DFT results

HSEsol gives Al2Co3Nb (#123) (at 20 GPa) a calculated band gap of 0.00 eV.
HSE06 hybrid DFT predicts that TiVMo2Se4Te4 (P3m1) (2 + 2 superlattice) has a calculated band gap of 0.00 eV.
DFT (PBEsol) gives Ti5Al (Cmmm) (+1.6% biaxial strain in the (001) plane, other dimensions held) a calculated band gap of 0.00 eV.
r2SCAN meta-GGA gives Co2Ge3O8 (#31) a calculated band gap of 1.59 eV.
HSE06 hybrid DFT predicts that GeLaNRh2 (#63) has a calculated band gap of 0.00 eV.
HSE06 hybrid DFT gives AsInS4 (#10) a calculated band gap of 0.00 eV.
DD-RSH-CAM with spin-orbit coupling gives InLi4O6Sb (#5) a calculated band gap of 6.60 eV.
DFT-LDA gives Ca2MnNi2 (#12) a calculated band gap of 0.00 eV.